{"compound": "Ti4PdC2", "space_group": "Cmcm", "method": "r²SCAN", "mean Bader charge (Ti) [e]": 1.48, "mean Bader charge (Pd) [e]": -1.85, "mean Bader charge (C) [e]": -2.04}
{"compound": "Rb3K2TeO6", "space_group": "C2/m", "method": "HSE", "sizes of the largest moments within atomic spheres (O) [μB]": 0.25}